| Formula | Space group | System | Method | Formation energy [eV] |
|---|---|---|---|---|
| ScB4 | P4/mbm, #127 | neutral V_Sc, scandium chemical potential at its upper limit | DFT-r2SCAN | 4.01 |